Calculated properties

cobalt osmium fluoride CoOs2F12 (space group P-1, triclinic); r²SCAN+U+rVV10; magnetization M: 0.0 Bohr magnetons per atom
WMoSi2C4 (space group P3m1), -1% uniaxial strain along [0001]; PBEsol+DMFT; calculated E_gap: 0.0 eV